Calculated properties

r2SCAN+SOC run on Ca2PCl [No. 15] finished: SOC-corrected r2SCAN band gap = 1.71 eV
r2SCAN+SOC run on LiTlHPO3 [C2] finished: SOC-corrected r2SCAN band gap = 4.13 eV
r2SCAN+SOC run on Tl4WO5 [No. 87] finished: SOC-corrected r2SCAN band gap = 1.89 eV
r2SCAN+SOC run on C2H8AgN2O4Re [No. 2] finished: SOC-corrected r2SCAN band gap = 2.83 eV
r2SCAN+SOC run on C14H24N6O12S2Zn [No. 2] finished: SOC-corrected r2SCAN band gap = 2.34 eV
r2SCAN+SOC run on Ca2Ti7O16 [No. 148] finished: SOC-corrected r2SCAN band gap = 2.95 eV
r2SCAN+SOC run on K4SnSe4 [No. 62] finished: SOC-corrected r2SCAN band gap = 2.16 eV
r2SCAN+SOC run on C13H17NO [No. 4] finished: SOC-corrected r2SCAN band gap = 3.94 eV
r2SCAN+SOC run on BeSn2F6 [No. 15] finished: SOC-corrected r2SCAN band gap = 4.52 eV
r2SCAN+SOC run on CsRb2LiO2 [No. 58] finished: SOC-corrected r2SCAN band gap = 2.30 eV